Calculated properties

| compound | space group | method | calculated E_g^dir [eV] |
|---|---|---|---|
| orthorhombic Ba3MnN4 | Pbca, No. 61 | HSE06 | 1.06 |